First-principles data

Within r²SCAN+U ΔSCF, scaled to measurement, tetragonal GdLu$_2$H$_3$O$_3$ [I-4m2] is found to have an estimated energy of the first Ce³⁺ 4f–5d absorption band of 2.27 eV.